B₂BiCaGaO₇ (Cmm2); r²SCAN; conventional cell volume (48 atoms) 527.0 Å³; volume per atom 10.98 Å³